{"compound": "Lu4CTe3", "space_group": "Cmmm", "method": "SevenNet-0 (machine-learned potential)", "incompressibility [GPa]": 72}
{"compound": "orthorhombic InAgS2", "method": "an optimally tuned hybrid (PBE-based, with a spin-orbit correction)", "calculated lowest direct band gap minus fundamental band gap from the optimally tuned hybrid [eV]": 0.00}
{"compound": "ScMnBa2O6", "space_group": "#225", "method": "r2SCAN+U", "maximum oxygen nuclear quadrupole resonance (NQR) frequency [MHz]": 0.829}
{"compound": "Ru3Ta", "space_group": "#139", "method": "DFT (r2SCAN)", "room-temperature resistivity [μΩ cm]": 22.0}
{"compound": "Y3LaSb2Se2", "space_group": "#6", "system": "-0.5% biaxial strain in the (100) plane", "method": "PET-OMAD-S (machine-learned potential)", "lowest Γ-point phonon frequency excluding acoustic modes (imaginary reported as negative) [cm-1]": 54.34}
{"compound": "β-AlLi", "method": "r2SCAN + SOC", "remark": "The undoped crystal's own electrons and holes change the coefficient by 10 μV/K or more up to 10²⁰ per cm³ at 300 K, up to 10²¹ at 600 K and up to 10²¹ at 900 K, and the second set's often at heavier doping and lower temperature too. Those values, of which some even have their sign reversed, hang on the overlap, and on giving electrons and holes the same relaxation time. r2SCAN can close a real gap. HSE06 gives these bands no gap", "thermoelectric power of the undoped crystal at 300 K [μV K⁻¹]": -17, "thermoelectric power of the undoped crystal at 600 K [μV K⁻¹]": -24, "thermoelectric power of the undoped crystal at 900 K [μV K⁻¹]": -27}
{"compound": "CsZnPuSe3", "space_group": "Cmcm", "method": "r2SCAN+rVV10", "average QTAIM charge of Cs [e]": 0.81, "average QTAIM charge of Zn [e]": 0.73, "average QTAIM charge of Pu [e]": 1.72, "average QTAIM charge of Se [e]": -1.09}
{"compound": "CuPdTiHf", "space_group": "#99", "method": "DFT (r2SCAN)", "modulus of elasticity in shear [GPa]": 65.9, "Young's modulus (Y) [GPa]": 172, "Poisson ratio (ν)": 0.31, "theoretical density [g/cm3]": 10.2, "incompressibility K [GPa]": 148, "universal elastic anisotropy (AU)": 0.62}
{"compound": "MgBi2Te4", "space_group": "#166", "method": "r2SCAN+rVV10", "mh (∥ ab) [m₀]": 0.71, "effective hole mass along the crystallographic c axis [m₀]": 0.56}
{"compound": "Mn8WZr3", "space_group": "#1", "method": "DFT (r2SCAN)", "site-projected magnetic moment of W [Bohr magnetons]": -0.19}
{"compound": "InAu2Ni2Pd", "space_group": "#156", "method": "r2SCAN-L", "ΔEf [eV atom⁻¹]": -0.02}
{"compound": "Lu2S3", "space_group": "#62", "system": "+2% uniaxial strain along [001]", "method": "DFT (r2SCAN)", "length of lattice vector a [Å]": 10.33, "lattice parameter b [Å]": 3.758, "c [Å]": 10.59, "theoretical density [g/cm3]": 7.211, "mean distance to the closest neighbouring atom [Å]": 2.713, "shortest S–neighbor distance in the first coordination shell [Å]": 2.687, "lab value": "unstrained Lu2S3 (corundum, R-3c): density 6.26 g/cm³"}
{"compound": "PdTa3", "space_group": "#65", "method": "vdW-DF-cx", "volume per atom [A^3/atom]": 16.9}
{"compound": "ScZr3F15", "space_group": "R-3c", "method": "DFT (r2SCAN)", "average on-site force constant of Sc [N/m]": 292, "average on-site force constant of Zr [N/m]": 419, "average on-site force constant of F [N/m]": 130}
{"compound": "Ge2As2Se5", "space_group": "#164", "method": "r2SCAN+rVV10", "mean Bader atomic volume of germanium [Å³]": 17.2, "mean Bader atomic volume of arsenic [Å³]": 18.0, "mean Bader atomic volume of selenium [Å³]": 26.5}
{"compound": "Ir4TbB4", "space_group": "#86", "method": "DFT (r2SCAN)", "nearest-neighbour B–B distance [Å]": 1.84, "minimum Ir–B interatomic distance [Å]": 2.08, "minimum Tb–B interatomic distance [Å]": 2.87}